Simulation summary

crystal; method; remark; vibrational entropy at 300 K [k_B per atom]; phonon zero-point energy [meV/atom]
non-crystalline (SiO2)0.95(CaO)0.05; r²SCAN+rVV10; a learned potential made the glass; 1.73; 103
amorphous Hf33Al30Y24Ta13 oxide; r²SCAN+rVV10; a learned potential made the glass; 2.23; 72.9
non-crystalline Al0.73La0.27O0.64N0.57; r²SCAN+rVV10; a learned potential made the glass; 2.00; 80.7
non-crystalline (Ta2O5)0.94(Ga2O3)0.06; r²SCAN+rVV10; a learned potential made the glass; 2.48; 71.4
amorphous Zr53Hf34P13; DFT-r2SCAN; "a learned potential made the glass; some cells are partly ordered"; 4.61; 26.9
non-crystalline Si0.74Y0.26O0.61N0.84; r²SCAN+rVV10; a learned potential made the glass; 1.66; 97.3
amorphous B50Si29Zn14P7 oxide; r²SCAN+rVV10; a learned potential made the glass; 1.78; 112
non-crystalline (Al2O3)0.613(ZrO2)0.29(SiO2)0.097; r²SCAN+rVV10; a learned potential made the glass; 1.70; 87.6
non-crystalline Si0.56Al0.37Zr0.07O1.66N0.11; r²SCAN+rVV10; a learned potential made the glass; 1.67; 97.8
non-crystalline (SiO2)0.74(SrO)0.26; r²SCAN+rVV10; a learned potential made the glass; 2.04; 93.1
amorphous Hf67Ti27Zn6 oxide; r²SCAN+rVV10; a learned potential made the glass; 2.38; 69.1
amorphous Hf70La23Y7 oxynitride with 43% N; r²SCAN+rVV10; a learned potential made the glass; 2.72; 62.4